Simulation summary

Task: estimate the r2SCAN+rVV10 result for amorphous C56B35H9 at 2.450 g/cm³ (remark: a learned potential made the glass).
Answer: harmonic specific heat at 100 K 0.129 J/(g K), harmonic specific heat at 150 K 0.303 J/(g K), harmonic specific heat at 200 K 0.508 J/(g K), harmonic specific heat at 250 K 0.716 J/(g K), harmonic specific heat at 300 K 0.914 J/(g K) and harmonic specific heat at 400 K 1.25 J/(g K)

Task: estimate the r2SCAN+rVV10 result for amorphous Sb11Ge10Se79 (remark: a learned potential made the glass).
Answer: harmonic specific heat at 500 K 0.295 J/(g K) and harmonic specific heat at 600 K 0.297 J/(g K)

Q: What does r2SCAN+rVV10 give for glassy Si0.69B0.31O1.46N0.26 (remark: a learned potential made the glass; the cells have voids)?
A: The harmonic specific heat at 100 K is 0.266 J/(g K), the harmonic specific heat at 150 K is 0.416 J/(g K), the harmonic specific heat at 200 K is 0.548 J/(g K), the harmonic specific heat at 250 K is 0.663 J/(g K), the harmonic specific heat at 300 K is 0.762 J/(g K) and the harmonic specific heat at 400 K is 0.918 J/(g K).

Task: estimate the r2SCAN+rVV10 result for amorphous In15S85 (remark: a learned potential made the glass).
Answer: harmonic specific heat at 100 K 0.305 J/(g K), harmonic specific heat at 150 K 0.391 J/(g K), harmonic specific heat at 200 K 0.445 J/(g K), harmonic specific heat at 250 K 0.478 J/(g K), harmonic specific heat at 300 K 0.500 J/(g K) and harmonic specific heat at 400 K 0.524 J/(g K)

Task: estimate the r2SCAN+rVV10 result for glassy HfO2-SiO2 (31 mol% SiO2, balance HfO2) (remark: a learned potential made the glass).
Answer: harmonic specific heat at 100 K 0.132 J/(g K), harmonic specific heat at 150 K 0.197 J/(g K), harmonic specific heat at 200 K 0.249 J/(g K), harmonic specific heat at 250 K 0.290 J/(g K), harmonic specific heat at 300 K 0.322 J/(g K) and harmonic specific heat at 400 K 0.365 J/(g K)

Task: estimate the r2SCAN+rVV10 result for amorphous N50Si50 at 3.029 g/cm³ (remark: a learned potential made the glass).
Answer: harmonic specific heat at 500 K 0.941 J/(g K) and harmonic specific heat at 600 K 1.00 J/(g K)

Q: What does r2SCAN+rVV10 give for glassy Si0.77Y0.18Ca0.05O0.87N0.66 (remark: a learned potential made the glass)?
A: The harmonic specific heat at 500 K is 0.806 J/(g K) and the harmonic specific heat at 600 K is 0.856 J/(g K).

Q: What does r2SCAN+rVV10 give for glassy Al2O3-SiO2-Y2O3-La2O3 (molar ratio 42.5:33.3:12.5:11.7) (remark: a learned potential made the glass)?
A: The harmonic specific heat at 500 K is 0.705 J/(g K) and the harmonic specific heat at 600 K is 0.739 J/(g K).

Q: What does r2SCAN+rVV10 give for glassy Si0.41Al0.38Ca0.21O0.64N0.64 (remark: a learned potential made the glass)?
A: The harmonic specific heat at 500 K is 0.943 J/(g K) and the harmonic specific heat at 600 K is 0.996 J/(g K).

Task: estimate the r2SCAN+rVV10 result for amorphous Ge36As27P7Te30 (remark: a learned potential made the glass).
Answer: harmonic specific heat at 500 K 0.282 J/(g K) and harmonic specific heat at 600 K 0.284 J/(g K)

Task: estimate the r2SCAN+rVV10 result for glassy Ta2O5-HfO2 (molar ratio 90.5:9.5) (remark: a learned potential made the glass).
Answer: harmonic specific heat at 500 K 0.345 J/(g K) and harmonic specific heat at 600 K 0.358 J/(g K)

Q: What does r2SCAN+rVV10 give for glassy HfO2-Al2O3 (molar ratio 96.4:3.6) (remark: a learned potential made the glass)?
A: The harmonic specific heat at 100 K is 0.116 J/(g K), the harmonic specific heat at 150 K is 0.173 J/(g K), the harmonic specific heat at 200 K is 0.219 J/(g K), the harmonic specific heat at 250 K is 0.253 J/(g K), the harmonic specific heat at 300 K is 0.279 J/(g K) and the harmonic specific heat at 400 K is 0.311 J/(g K).

Task: estimate the r2SCAN+rVV10 result for glassy S25Si25Te50 (remark: a learned potential made the glass).
Answer: harmonic specific heat at 500 K 0.303 J/(g K) and harmonic specific heat at 600 K 0.307 J/(g K)

Q: What does r2SCAN+rVV10 give for glassy B0.78H0.22 (density 1.967 g/cm³) (remark: a learned potential made the glass; the alloy has partly unmixed)?
A: The harmonic specific heat at 500 K is 1.92 J/(g K) and the harmonic specific heat at 600 K is 2.12 J/(g K).

Q: What does r2SCAN+rVV10 give for amorphous Hf59Al30Ti11 oxide (remark: a learned potential made the glass)?
A: The harmonic specific heat at 100 K is 0.132 J/(g K), the harmonic specific heat at 150 K is 0.204 J/(g K), the harmonic specific heat at 200 K is 0.264 J/(g K), the harmonic specific heat at 250 K is 0.311 J/(g K), the harmonic specific heat at 300 K is 0.346 J/(g K) and the harmonic specific heat at 400 K is 0.392 J/(g K).

Task: estimate the r2SCAN+rVV10 result for amorphous Al95La5 oxide (remark: a learned potential made the glass).
Answer: harmonic specific heat at 100 K 0.208 J/(g K), harmonic specific heat at 150 K 0.366 J/(g K), harmonic specific heat at 200 K 0.507 J/(g K), harmonic specific heat at 250 K 0.624 J/(g K), harmonic specific heat at 300 K 0.717 J/(g K) and harmonic specific heat at 400 K 0.844 J/(g K)

Task: estimate the r2SCAN+rVV10 result for amorphous Zn52Ga48 oxide (remark: a learned potential made the glass).
Answer: harmonic specific heat at 500 K 0.575 J/(g K) and harmonic specific heat at 600 K 0.593 J/(g K)

Q: What does r2SCAN+rVV10 give for glassy TiO2-Sc2O3-ZrO2 (molar ratio 89.5:5.3:5.3) (remark: a learned potential made the glass)?
A: The harmonic specific heat at 500 K is 0.800 J/(g K) and the harmonic specific heat at 600 K is 0.830 J/(g K).

Q: What does r2SCAN+rVV10 give for glassy HfO2-Al2O3 (molar ratio 90.7:9.3) (remark: a learned potential made the glass)?
A: The harmonic specific heat at 500 K is 0.351 J/(g K) and the harmonic specific heat at 600 K is 0.364 J/(g K).

Task: estimate the r2SCAN+rVV10 result for amorphous Zn49In39Al12 oxide (remark: a learned potential made the glass).
Answer: harmonic specific heat at 100 K 0.201 J/(g K), harmonic specific heat at 150 K 0.288 J/(g K), harmonic specific heat at 200 K 0.355 J/(g K), harmonic specific heat at 250 K 0.404 J/(g K), harmonic specific heat at 300 K 0.439 J/(g K) and harmonic specific heat at 400 K 0.483 J/(g K)

Task: estimate the r2SCAN+rVV10 result for glassy Se57Ge35Sb8 (remark: a learned potential made the glass).
Answer: harmonic specific heat at 500 K 0.305 J/(g K) and harmonic specific heat at 600 K 0.307 J/(g K)

Q: What does r2SCAN+rVV10 give for glassy TiO2-Nb2O5-Al2O3-La2O3 (molar ratio 73.4:12:8.9:5.7) (remark: a learned potential made the glass)?
A: The harmonic specific heat at 500 K is 0.697 J/(g K) and the harmonic specific heat at 600 K is 0.724 J/(g K).

Task: estimate the r2SCAN+rVV10 result for amorphous Al75Hf25 oxide (remark: a learned potential made the glass).
Answer: harmonic specific heat at 500 K 0.611 J/(g K) and harmonic specific heat at 600 K 0.641 J/(g K)

Q: What does r2SCAN+rVV10 give for glassy Si0.6B0.4O0.75N0.7 (remark: a learned potential made the glass)?
A: The harmonic specific heat at 100 K is 0.216 J/(g K), the harmonic specific heat at 150 K is 0.372 J/(g K), the harmonic specific heat at 200 K is 0.515 J/(g K), the harmonic specific heat at 250 K is 0.643 J/(g K), the harmonic specific heat at 300 K is 0.754 J/(g K) and the harmonic specific heat at 400 K is 0.929 J/(g K).